HfTa7SbTeO25 (space group Amm2) by HSE06 → cell volume V (Z = 2) 956.9 Å³
CrRh5Ga4 (space group Pmmm) by r2SCAN → cell volume V (20 atoms) 272.2 Å³, volume per atom 13.61 Å³
AlTi (space group P-6m2, #187) by MACE-MPA-0 (machine-learned potential) → cell volume V (Z = 1) 32.95 Å³
BrHg (space group I4/mmm, #139) by LDA → cell volume V 222.6 Å³, number of atoms in the cell 8
Al4Fe7Sn (space group P-3m1, #164) by PBEsol → cell volume V 149.0 Å³, number of atoms in the cell 12
ZnNiP2S6 (space group Cc) by r²SCAN+rVV10 → cell volume V (Z = 4) 766.0 Å³
Ag2HfWO6 (space group Fm-3m) by PET-OMat-S+D3(BJ) (machine-learned potential) → cell volume V 512.7 Å³, number of formula units Z 4, volume per atom 12.82 Å³
TiNbSi4 (space group Amm2) by PBEsol → cell volume V 171.2 Å³, number of atoms in the cell 12, volume per atom 14.27 Å³